Calculated properties

ScSe$_{3}$Si [No. 36]
functional: rev-vdW-DF2
unit cell volume (Z = 4): 462.2 Å³

Cu$_{2}$Si [No. 189]
functional: PET-MAD-S 1.6 (machine-learned potential)
cell volume V: 107.8 Å³
number of formula units Z: 3
volume per atom: 11.98 Å³

F$_{2}$HfTe [No. 160]
functional: PET-MAD-S 1.6 (machine-learned potential)
unit cell volume (hexagonal axes, 12 atoms): 196.1 Å³

Au$_{2}$Ni$_{3}$Y [No. 191]
functional: HISS
unit-cell volume (6 atoms): 95.57 Å³
volume per atom: 15.93 Å³

rhombohedral BaO$_{3}$Ti [No. 160]
functional: rigid-ion Morse (force field)
remark: doubtful
conventional cell volume (hexagonal axes): 192.3 Å³
number of formula units Z: 3

C$_{4}$HfSi$_{2}$Zr [No. 156]
functional: PET-OMat-S (machine-learned potential)
volume of the conventional unit cell: 107.0 Å³
number of atoms in the cell: 8
volume per atom: 13.38 Å³

AgCuGa$_{2}$W$_{4}$ [No. 6]
functional: SevenNet-0 (machine-learned potential)
remark: doubtful: it relaxed to a cell whose proportions differ from the given one's by over 8%
unit cell volume: 125.9 Å³
number of formula units Z: 1

CMoNZr [No. 174]
functional: r²SCAN
unit cell volume (12 atoms): 146.0 Å³
volume per atom: 12.17 Å³

Al$_{2}$LaO$_{6}$Y [No. 123]
functional: MACE-MPA-0+D3(BJ) (machine-learned potential)
cell volume V (10 atoms): 104.7 Å³
volume per atom: 10.47 Å³

CdPb$_{2}$Se$_{3}$ [No. 71]
functional: GGA-PBE
cell volume (Z = 2): 335.3 Å³

BCoPd$_{4}$ [No. 12]
functional: r²SCAN
unit-cell volume: 318.2 Å³
number of formula units Z: 4

AlFe$_{2}$Pt$_{3}$ [No. 65]
functional: r²SCAN
cell volume (Z = 2): 168.7 Å³